DFT-HSE06 gives Cu2ZnMn(AsO4)2 (C2/m) a theoretical band gap of 1.64 eV.

DFT-HSE06 gives Ba2FeAs2O6 (C2/m) a theoretical band gap of 3.00 eV.